At the r²SCAN level, a random solid solution of Al₂.₅B₁.₅C₃ (R-3m) (remark: The cell didn't keep the structure that is given, since its atoms moved up to 1.0 Å from their sites, so its values are those of a distorted form) shows a mean Al–C bond distance in the given structure of 1.97 Å and a mean B–C bond distance in the given structure of 1.66 Å.
According to r²SCAN, a random solid solution of GdBiSn₂O₇ (Fd-3m) (remark: The cell didn't keep the structure that is given, since the atoms of one kind of site moved 0.21 Å together, so its values are those of a distorted form) has a mean Gd–O bond distance in the given structure of 2.48 Å and a mean Bi–O bond distance in the given structure of 2.55 Å.
According to r²SCAN, a random alloy of SrHf0.875Sn0.125O3 (I4/mcm) (remark: The cell didn't keep the structure that is given, since the atoms of one kind of site moved 0.33 Å together, so its values are those of a distorted form) has a mean Hf–O bond distance in the given structure of 2.08 Å and a mean Sn–O bond distance in the given structure of 2.06 Å.
According to r2SCAN+U, a random solid solution of SrMoₓCo₁₋ₓO₃ (x = 0.75) (P4/mmm) (remark: The cell didn't keep the structure that is given, since the atoms of one kind of site moved 0.19 Å together, so its values are those of a distorted form; One of its two starts of the spins gave no result, and may have been far lower, so its energies are only upper limits) has a mean Mo–O bond distance in the given structure of 1.99 Å and a mean Co–O bond distance in the given structure of 2.08 Å.